Computed values

Within r2SCAN meta-GGA, Y2PdPt4Si3 (P-4m2) is found to have a density of states at the Fermi energy including spin-orbit interaction of 0.54 per eV per atom.